{"formula": "monoclinic Mg6Ca3Sr2Ba", "sg": "#12", "xc": "SevenNet-0 (machine-learned potential)", "unit cell volume [Å³]": 835.5, "number of atoms in the cell": 24, "volume per atom [Å³]": 34.81}